Simulation summary

According to r2SCAN with HSE06 band edges, Li on Sr's site in Sr4CaO5 (I4/m) (remark: further charges may be stable) has a transition level above valence band (0/-1) of 0.99 eV and a transition level below conduction band (0/-1) of 3.89 eV.
At the DD-RSH-CAM level, interstitial H in Sr3AlAs3 (Cmce) shows a transition level above valence band (+1/-1) of 1.23 eV and a transition level below conduction band (+1/-1) of 0.50 eV.
At the HSE06 level, an Ag-on-Mg antisite defect in Ag2MgGeS4 (#82) (remark: further charges may be stable) shows a transition level above valence band (0/-1) of 0.62 eV and a transition level below conduction band (0/-1) of 1.81 eV.
At the HSE06 level, As at the Si position in BeCdSi2P4 (#82) (2d site at (0, 0.5, 0.75)) shows a transition level above valence band (+1/0) of 1.65 eV, a transition level below conduction band (+1/0) of 0.41 eV, a transition level above valence band (0/-1) of 1.89 eV and a transition level below conduction band (0/-1) of 0.17 eV.
At the r2SCAN level, Sb on a lattice site next to Se on a lattice site in Si shows a transition level above valence band (+2/+1) of -0.14 eV and a transition level above valence band (+1/0) of 0.68 eV.
According to r2SCAN with HSE06 band edges, a Sn-on-Be antisite defect in Ag2BeSnS4 (#82) (remark: further charges may be stable) has a transition level above valence band (+2/0) of 1.18 eV and a transition level below conduction band (+2/0) of 0.89 eV.
According to DD-RSH-CAM, an O-on-N antisite defect in Zr3O3N2 (#8) (2a (0.56, 0, 0.36)) (remark: further charges may be stable) has a transition level above valence band (+1/0) of 4.46 eV and a transition level below conduction band (+1/0) of 0.13 eV.
At the r2SCAN with HSE06 band edges level, an Al-on-Si antisite defect in BeAl2SiN4 (#121) (remark: further charges may be stable) shows a transition level above valence band (0/-1) of 0.90 eV and a transition level below conduction band (0/-1) of 3.79 eV.
At the HSE06 level, Eu on Hg's site in MgHgCd2S4 (I-42m) shows a transition level above valence band (+1/0) of 0.67 eV and a transition level below conduction band (+1/0) of 1.55 eV.
According to HSE06, Si at the Ga position in MgGa2O4 (#91) (Wyckoff position 4b at (0.5, 0.24, 0)) (remark: further charges may be stable) has a transition level above valence band (+1/0) of 4.71 eV and a transition level below conduction band (+1/0) of 0.04 eV.
According to HSE06, Mg on V's site in AgMgVO4 (Pnma) has a transition level above valence band (-1/-2) of 1.75 eV, a transition level below conduction band (-1/-2) of 2.07 eV, a transition level above valence band (-2/-3) of 2.46 eV and a transition level below conduction band (-2/-3) of 1.36 eV.
At the r2SCAN with HSE06 band edges level, Cl at the O position in Ca3SiO (#74) (remark: further charges may be stable) shows a transition level above valence band (+1/0) of 0.59 eV and a transition level below conduction band (+1/0) of 0.00 eV.